Simulation summary

Within DFT (r2SCAN), RuMgO₄ (P2₁/c) is found to have a vibrational Helmholtz free energy at 50 K of 72 meV per atom, a vibrational Helmholtz free energy at 100 K of 71 meV per atom, a vibrational Helmholtz free energy at 200 K of 65 meV per atom, a vibrational Helmholtz free energy at 298 K of 51 meV per atom, a vibrational Helmholtz free energy at 600 K of -25 meV per atom and a vibrational Helmholtz free energy at 1000 K of -181 meV per atom. LuRbSe₂ (P6₃/mmc) was studied in r2SCAN+rVV10 shifted to the HSE06 gap, where its energy at which direct absorption first reaches 1 per micrometre equals 3.68 eV, its calculated E_onset − Eg equals 0.86 eV, its energy at which direct absorption first reaches 10 per micrometre equals 3.75 eV, its 589 nm absorption coefficient due to k-conserving transitions equals 0.00 per μm and its photovoltaic efficiency limit of a 0.5 μm film from direct optical transitions equals 0.5 %.